Calculations on Sr3Te2Se in P-3m1, trigonal with r2SCAN+rVV10 yield a single-crystal elastic constant C11 of 70.9 GPa, a single-crystal elastic constant C12 of 19.9 GPa, a single-crystal elastic constant C13 of 27.5 GPa, a single-crystal elastic constant C33 of 63.6 GPa, a single-crystal elastic constant C44 of 33.9 GPa and a single-crystal elastic constant C14 of 10.6 GPa.
With r2SCAN+U, we obtain for RbW3Cl9 in P-3 a single-crystal elastic constant C11 of 18.7 GPa, a single-crystal elastic constant C12 of 2.3 GPa, a single-crystal elastic constant C13 of 2.6 GPa, a single-crystal elastic constant C33 of 25.3 GPa, a single-crystal elastic constant C44 of 6.5 GPa and a single-crystal elastic constant C14 of 0.3 GPa.
With r2SCAN, we obtain for SrAl2(P2O7)2 in P-1, triclinic a single-crystal elastic constant C45 of 7.2 GPa, a single-crystal elastic constant C46 of 3.9 GPa and a single-crystal elastic constant C56 of 10.7 GPa.
Calculations on Ba2YCoO5 in P21/c with r2SCAN+U yield a single-crystal elastic constant C46 of 1.3 GPa.
With r2SCAN, we obtain for ScRh2Al in Fm-3m, cubic a single-crystal elastic constant C11 of 324 GPa, a single-crystal elastic constant C12 of 108 GPa and a single-crystal elastic constant C44 of 88.4 GPa.
Calculations on SrZrSiO5 in C2/c, monoclinic with r2SCAN yield a single-crystal elastic constant C11 of 186 GPa, a single-crystal elastic constant C12 of 69.7 GPa, a single-crystal elastic constant C13 of 58.4 GPa, a single-crystal elastic constant C22 of 308 GPa, a single-crystal elastic constant C23 of 87.4 GPa and a single-crystal elastic constant C33 of 195 GPa.
With r2SCAN, we obtain for FePt2O6 in P-31m, trigonal a single-crystal elastic constant C11 of 347 GPa, a single-crystal elastic constant C12 of 174 GPa, a single-crystal elastic constant C13 of 147 GPa, a single-crystal elastic constant C33 of 202 GPa, a single-crystal elastic constant C44 of 96.7 GPa and a single-crystal elastic constant C15 of -24.5 GPa.
With r2SCAN+rVV10, we obtain for YGaF6 in C2/m (remark: elastically unstable) a single-crystal elastic constant C11 of 193 GPa, a single-crystal elastic constant C12 of 2.3 GPa, a single-crystal elastic constant C13 of 111 GPa, a single-crystal elastic constant C22 of 62.7 GPa, a single-crystal elastic constant C23 of -2.5 GPa and a single-crystal elastic constant C33 of 148 GPa.